With spin-polarised G0W0 from HSE06, we obtain for Ag2MnCO2F6 (P-1) (start: HSE06) an E(lowest unoccupied d) − E_CBM (G₀W₀/HSE06) of 0.00 eV.